Within DFT-PBEsol, Li6CoPb2 in P-62m, No. 189 is found to have a unit cell volume (Z = 1) of 161.8 Å³ and a volume per atom of 17.98 Å³.